{"compound": "d-type KCuF3", "method": "DFT-PBE", "volume of the unit cell [Å³]": 142.1, "number of atoms in the cell": 10}
{"compound": "chalcopyrite AgAlS2", "method": "hybrid DFT (HSE06)", "cell volume (Z = 4) [Å³]": 341.7}